crystal; method; n-type Fermi surface complexity factor N_v*K* from HSE06; m_e* (HSE06, lightest direction) [mₑ]; HSE06 electron effective mass along the heaviest direction [mₑ]; assured electron complexity factor (HSE06); assured HSE06 electron DOS effective mass [mₑ]; smallest HSE06 direct gap between the first and second conduction bands near the band edge (up to 5 eV) [eV]
thortveitite-type In₂O₇Si₂; HSE06; 1; 0.37; 0.43; 1; 0.39; 3.53